Simulation summary

According to r2SCAN+rVV10, As3 O1 Sr3 Ta1 [Pnma, orthorhombic] has a per-axis rms displacement of Sr atoms from equilibrium at 298 K of 0.102 Å, a per-axis rms displacement of Ta atoms from equilibrium at 298 K of 0.081 Å, a per-axis rms displacement of As atoms from equilibrium at 298 K of 0.102 Å and a per-axis rms displacement of O atoms from equilibrium at 298 K of 0.096 Å.
According to DFT (r2SCAN), Co1 Fe1 Hf1 In1 [F-43m, cubic] has a DOS near EF (about ±0.2 eV) of 0.243 states/eV per atom and an average band velocity magnitude at EF of 1.976 10⁵ m/s.